Mg6NiBi2 in P-62m
functional: r2SCAN meta-GGA
energy above hull: 30 meV/atom
cohesive energy: 2.36 eV/atom
states at Fermi level: 0.13 per eV per atom
unenhanced Sommerfeld coefficient: 2.61 mJ/(mol K²)
density: 5.12 g/cm³
formation energy with spin-orbit coupling: -0.175 eV/atom

ordered RuAl0.75Ga0.25 in Im-3m
functional: PET-OMAD-S (machine-learned potential)
mean linear thermal expansion coefficient at 300 K: 8.835 10⁻⁶/K
mean Grüneisen parameter at 300 K: 1.928
heat capacity at constant pressure at 300 K: 45.74 J/(mol K)
entropy at 298.15 K: 53.86 J/(mol K)

ZrTaAlC in P-3m1
functional: r2SCAN meta-GGA
energy above hull: 102 meV/atom
cohesive energy: 6.85 eV/atom
states at Fermi level: 0.32 per eV per atom
unenhanced Sommerfeld coefficient: 3.00 mJ/(mol K²)
density: 8.22 g/cm³
formation energy with spin-orbit coupling: -0.640 eV/atom

CaFe12B6 in R-3m
functional: r2SCAN meta-GGA
energy above hull: 92 meV/atom
cohesive energy: 5.15 eV/atom
states at Fermi level: 0.51 per eV per atom
unenhanced Sommerfeld coefficient: 23.0 mJ/(mol K²)
density: 6.43 g/cm³